Computed values

Task: estimate the r²SCAN with HSE06 band edges result for H_i in monoclinic lithium orthoniobate (space group P2/c, #13) (in the growth limit that most favours this defect) (remark: further charges may be stable).
Answer: formation energy ΔE_f with the Fermi level at the center of the bandgap 0.55 eV

Q: What does r²SCAN+rVV10 give for tetragonal MnPd (001) on orthorhombic Sb2Se3 (100)?
A: The shortest interfacial contact distance is 2.43 Å and the interface dipole barrier is 0.328 eV.

Q: What does r²SCAN+rVV10 give for orthorhombic Au2La5O2 (space group Fmmm, #69)?
A: The 2p-projected electron count per O site in the occupied bands is 4.7 and the E_F-referenced center of mass of the occupied O 2p partial DOS is -5.22 eV.

Task: estimate the DFT-PBEsol result for K3BrI2 (space group P-3m1).
Answer: lowest Γ-point phonon frequency excluding acoustic modes (imaginary reported as negative) 43.43 cm^-1, average high-frequency dielectric constant 2.857, n_∞ (orientational average) 1.690 and signed birefringence (n_ε − n_ω) -0.005

Task: estimate the DFT-r2SCAN result for rhombohedral Ag3SeF (space group R3, #146).
Answer: E above hull 42 meV per atom, energy of cohesion 2.93 eV/atom and crystallographic density D_x 6.93 g/cm³

Task: estimate the DFT-r2SCAN result for orthorhombic Ru2GaBa5O11 (space group Pnma, #62).
Answer: E above hull 0.0 meV per atom, energy of cohesion 5.36 eV/atom and crystallographic density D_x 6.13 g/cm³

Q: What does DFT-r2SCAN give for cubic rhodium triphosphide (space group Im-3, #204)?
A: The mean vibrational frequency is 314 cm^-1, the Debye temperature Θ_D based on the mean phonon frequency ⟨ω⟩ is 602 K, the largest phonon DOS gap is 28 cm^-1, the zero-point vibrational energy (ZPVE) is 58.3 meV per atom and the constant-volume specific heat capacity at 298 K is 0.417 J/(g K).

Task: estimate the r²SCAN+rVV10 result for orthorhombic Cu2AgCsBr4 (space group I222, #23).
Answer: m_e*[100] 0.37 mₑ, electron effective mass along b 0.55 mₑ and effective mass of electrons along the crystallographic c axis 0.60 mₑ

Task: estimate the DFT-r2SCAN result for glassy zirconium-iridium-silicon-boron (56 at.% Zr, 14 at.% Ir, 5 at.% Si and 25 at.% B) (remark: a learned potential made the glass).
Answer: electrical resistivity at 300 K from the Kubo-Greenwood formula 208 uOhm cm

Q: What does DFT-r2SCAN give for orthorhombic AlZn5Ti6 (space group Cmmm, #65)?
A: The optical reflectivity R at 450 nm is 54 %, the optical reflectivity R at 550 nm is 54 %, the optical reflectivity R at 633 nm is 57 % and the optical reflectivity R at 650 nm is 58 %.

Task: estimate the DFT-r2SCAN result for rhombohedral Cu4MgSi2 (space group R-3m, #166).
Answer: Cu 3d partial density of states at the Fermi level per eV per Cu atom 0.13 and Si 3p partial density of states at the Fermi level per eV per Si atom 0.59

Task: estimate the rVV10 result for monoclinic As4Se5 (space group P2_1/m, #11) (at p = 1.5 GPa).
Answer: lowest Γ-point phonon frequency excluding acoustic modes (imaginary reported as negative) 17.01 cm^-1

Task: estimate the PET-OMat-S (machine-learned potential) result for tetragonal AuRhSr2N (space group P4/mmm, #123) (remark: without LO-TO splitting).
Answer: maximum zone-center phonon frequency (no LO-TO splitting) 738 cm^-1

Task: estimate the DD-RSH-CAM result for C_Zr in monoclinic zirconia.
Answer: ε(4+/1+) − E_v 1.35 eV, E_c − ε(4+/1+) 4.93 eV, ε(1+/0) − E_v 1.64 eV, E_c − ε(1+/0) 4.64 eV, ε(0/2-) − E_v 5.17 eV and E_c − ε(0/2-) 1.11 eV

Task: estimate the DFT-r2SCAN result for hexagonal RhAgSe2 (space group P6_3/mmc, #194) (remark: has imaginary modes).
Answer: softest phonon mode frequency (negative if unstable) -35 cm^-1, phonon cutoff frequency 274 cm^-1 and highest LO phonon frequency at Γ 274 cm^-1

Task: estimate the HISS+SOC result for rhombohedral CAtN (space group R3m, #160) (remark: doubtful).
Answer: average electron effective mass 0.97 mₑ

Q: What does DFT-r2SCAN give for monoclinic VYCa2O6 (space group P2_1/c, #14)?
A: The average electron effective mass is 1.50 mₑ.

Q: What does DFT-r2SCAN give for monoclinic CaSbF5 (space group Cc, #9)?
A: The m*_h,∥c is 2.0 mₑ.

Task: estimate the HSE06 + spin-orbit coupling result for In2SnS (space group I-42d).
Answer: intrinsic electrical conductivity in the a direction divided by the relaxation time at 300 K 0.016 ×10¹⁸ per Ω m s, intrinsic electrical conductivity in the a direction divided by the relaxation time at 600 K 0.41 ×10¹⁸ per Ω m s, intrinsic electrical conductivity in the a direction divided by the relaxation time at 900 K 1.4 ×10¹⁸ per Ω m s, intrinsic σ/τ along c at 300 K 0.024 ×10¹⁸ per Ω m s, intrinsic σ/τ along c at 600 K 0.57 ×10¹⁸ per Ω m s and intrinsic σ/τ along c at 900 K 1.8 ×10¹⁸ per Ω m s

Q: What does DFT-HSE06 give for hexagonal Sr3As2P (space group P-62m, #189)?
A: The hole effective mass m_h* harmonically averaged over directions is 0.559 mₑ.

Task: estimate the DFT-r2SCAN result for Mg3WN4 (space group Pmn21).
Answer: bulk modulus K 130 GPa

Task: estimate the DFT-r2SCAN result for Cs2Ag3ZrF12 (space group C2).
Answer: crystallographic density D_x 4.29 g/cm³, formation energy with respect to competing phases 41 meV per atom and energy of cohesion 3.93 eV/atom

Task: estimate the DFT-r2SCAN result for NiCu3 (space group P2/m).
Answer: electric field gradient (EFG) V_zz at nickel nuclei 0.48 ×10²¹ V/m², electric field gradient asymmetry η at the nickel nucleus 0.78, magnitude of e²qQ/h at the Ni site 1.89 MHz and highest pure quadrupole resonance frequency of nickel 1.03 MHz

Task: estimate the r²SCAN+rVV10 result for monoclinic BiLa4SbS2 (space group P2/m, #10).
Answer: S 3p partial density of states at the Fermi level per eV per S atom 0.051

Q: What does DFT-r2SCAN give for monoclinic silver diphosphide (space group C2/m, #12)?
A: The onset of interband transitions is 1.13 eV, the solar absorptance of an opaque sample is 55 %, the daylight transmission at 10 nm thickness is 22 %, the hyperbolic spectral bandwidth Δ(ħω) is 0.00 eV and the mean ε2 over 800–2500 nm (interband only, no Drude term) is 1.8.

Task: estimate the DFT-r2SCAN result for monoclinic La2BaF8 (space group C2/m, #12).
Answer: position of the strongest infrared absorption band 241 cm^-1, I_IR of the strongest band 837 km/mol, total integrated IR intensity 3228 km/mol and highest polar LO phonon frequency 462 cm^-1

Task: estimate the DFT-r2SCAN result for the 189Os Mössbauer spectrum of RbOsTeO6 (space group P312).
Answer: osmium isomer shift δ_IS (rel. to Ir-189 source) -0.16 mm/s

Task: estimate the HSE06 + spin-orbit coupling result for holes in BaGa2O4 (space group Cmc21) (remark: The holes are so heavy that they may hop rather than move in bands, which the calculation assumes).
Answer: thermopower S with 1e+18 carriers/cm³ at 300 K 788 μV K⁻¹, thermopower S with 1e+19 carriers/cm³ at 300 K 590 μV K⁻¹, thermopower S with 1e+20 carriers/cm³ at 300 K 392 μV K⁻¹ and thermopower S with 1e+21 carriers/cm³ at 300 K 196 μV K⁻¹

Q: What does DFT-r2SCAN give for tetragonal Sn3AgPd4Ba2 (space group P-4m2, #115)?
A: The plasma frequency is 4.15 eV, the rms Fermi velocity ⟨v_F²⟩^(1/2) is 5.45 ×10⁵ m/s, the ρ_0λ product is 16.1 ×10⁻¹⁶ Ω m², the lowest free-carrier plasma energy is 2.80 eV, the largest principal value of ω_p is 4.68 eV and the electrical resistivity times electron mean free path (ρ·λ) for transport along the best axis is 12.6 ×10⁻¹⁶ Ω m².

Q: What does DFT-r2SCAN give for Pd16Se3 (space group C222)?
A: The formation energy from the elements is -0.1 eV/atom.

Q: What does DFT-HSE06 give for tetragonal GaIn4P5 (space group I-4, #82)?
A: The volume is 25 Å^3/atom.

Task: estimate the DFT-r2SCAN result for orthorhombic Ir3RhCr4 (space group Pmma, #51).
Answer: shortest Cr–Ir distance 2.64 Å and shortest Cr–Rh distance 2.65 Å